Computed values

r²SCAN+U run on RbIn2NpBr6 in R3 finished: Np-site μ_spin magnitude (incl. SOC) = 3.65 Bohr magnetons, spin contribution to the total magnetic moment with SOC = 3.88 μB per formula unit
r²SCAN+U run on orthorhombic CuSbF7 in Imma, #74 finished: Cu-site μ_spin magnitude (incl. SOC) = 0.80 Bohr magnetons
r²SCAN+U run on monoclinic Rb2PuI4Br2 in C2/m, #12 finished: Pu-site μ_spin magnitude (incl. SOC) = 3.97 Bohr magnetons
r²SCAN+U run on CaFeCmO4 in Cmc21 finished: Fe-site μ_spin magnitude (incl. SOC) = 3.87 Bohr magnetons, magnitude of the Cm spin magnetic moment with spin-orbit coupling = 6.08 Bohr magnetons
r²SCAN run on tetragonal TaNiIrAl in I-4m2, #119 finished: Ni-site μ_spin magnitude (incl. SOC) = 0.66 Bohr magnetons, spin contribution to the total magnetic moment with SOC = 1.00 μB per formula unit
r²SCAN run on EuZn2Sn2 in P4/nmm finished: Eu-site μ_spin magnitude (incl. SOC) = 6.88 Bohr magnetons
r²SCAN run on cubic Hf3Co6Ga2 in Im-3m, #229 finished: Co-site μ_spin magnitude (incl. SOC) = 1.25 Bohr magnetons, spin contribution to the total magnetic moment with SOC = 6.53 μB per formula unit
r²SCAN run on monoclinic Mn5Ir in C2/m, #12 finished: Ir-site μ_spin magnitude (incl. SOC) = 0.17 Bohr magnetons
r²SCAN+rVV10 run on PuS2Cl2 in C2/m finished: Pu-site μ_spin magnitude (incl. SOC) = 3.90 Bohr magnetons
r²SCAN run on orthorhombic LiPuO3 in Pnma, #62 finished: Pu-site μ_spin magnitude (incl. SOC) = 2.57 Bohr magnetons, spin contribution to the total magnetic moment with SOC = 2.84 μB per formula unit
r²SCAN run on tetragonal Ta2NiPd9 in P4/mmm, #123 finished: Ni-site μ_spin magnitude (incl. SOC) = 1.18 Bohr magnetons
r²SCAN+rVV10 run on orthorhombic KBa2USe5 in Immm, #71 finished: U-site μ_spin magnitude (incl. SOC) = 1.17 Bohr magnetons
r²SCAN run on orthorhombic V14CrIr in Cmmm, #65 finished: Cr-site μ_spin magnitude (incl. SOC) = 1.04 Bohr magnetons, spin contribution to the total magnetic moment with SOC = 0.68 μB per formula unit
r²SCAN run on hexagonal TiTa3Se6 in P6322, #182 finished: Ti-site μ_spin magnitude (incl. SOC) = 0.91 Bohr magnetons, spin contribution to the total magnetic moment with SOC = 1.05 μB per formula unit
r²SCAN run on Y3NpS4 in R-3m finished: Np-site μ_spin magnitude (incl. SOC) = 3.52 Bohr magnetons, spin contribution to the total magnetic moment with SOC = 3.99 μB per formula unit
r²SCAN run on monoclinic Ta2CoSi2 in C2/m, #12 finished: Co-site μ_spin magnitude (incl. SOC) = 0.63 Bohr magnetons